DFT results

crystal  space group  method  result
Bi2SeS3  Cmc21, no. 36  vdW-DF-cx  E_exfol 31.1 meV/Å²
Ca3MgBr8  R-3m, no. 166  r2SCAN+rVV10  E_exfol 10.2 meV/Å²; E_exf per atom 50 meV atom⁻¹; ionization potential (IP) of the isolated layer 7.91 eV; monolayer electron affinity 2.77 eV; vertical distance between the top and bottom atoms of a layer 3.20 Å
C4H6CuO5  Pmn21  r2SCAN+rVV10  E_exfol 19.0 meV/Å²; E_exf per atom 28 meV atom⁻¹; ionization potential (IP) of the isolated layer 6.04 eV; monolayer electron affinity 4.32 eV
Mg2MnBr6  P-31m  r2SCAN+U+rVV10  E_exfol 12.0 meV/Å²; E_exf per atom 51 meV atom⁻¹; ionization potential (IP) of the isolated layer 7.15 eV; monolayer electron affinity 2.83 eV
NdRhCl  R-3m, no. 166  rev-vdW-DF2  E_exfol 13.8 meV/Å²
CuCd3Cl8  C2/m  r2SCAN+rVV10  E_exfol 12.5 meV/Å²; E_exf per atom 51 meV atom⁻¹; ionization potential (IP) of the isolated layer 7.35 eV; monolayer electron affinity 6.70 eV
AlTe  C2/m, no. 12  r2SCAN+rVV10  E_exfol 13.3 meV/Å²; E_exf per atom 54 meV atom⁻¹; ionization potential (IP) of the isolated layer 5.22 eV
Zn4(P2S6)3  C2/m, no. 12  r2SCAN+rVV10  E_exfol 14.9 meV/Å²; E_exf per atom 51 meV atom⁻¹; ionization potential (IP) of the isolated layer 6.33 eV; monolayer electron affinity 4.30 eV
Mg2Al2Te2Se3  P-3m1  r2SCAN+rVV10  E_exfol 14.8 meV/Å²; E_exf per atom 23 meV atom⁻¹; ionization potential (IP) of the isolated layer 5.37 eV
C8H8Cu3I3N6S  P-1, no. 2  r2SCAN+rVV10  E_exfol 20.2 meV/Å²; E_exf per atom 26 meV atom⁻¹; ionization potential (IP) of the isolated layer 4.09 eV
PtGeTe4  C2/m, no. 12  r2SCAN+rVV10  E_exfol 24.6 meV/Å²; E_exf per atom 115 meV atom⁻¹; exfoliation energy of the unrelaxed monolayer 29.5 meV/Å²; exfoliation energy E_exf referenced to a more stable stacking sequence 26.6 meV/Å²; Φ_monolayer 4.89 eV
Ti2Nb4N3Cl5F  Cm, no. 8  r2SCAN+D4  E_exfol 11.6 meV/Å²